DFT results

With r²SCAN, we obtain for rhombohedral KScO2 in R-3m, rhombohedral a volume of the unit cell (hexagonal axes) of 163.8 Å³ and a number of atoms in the cell of 12.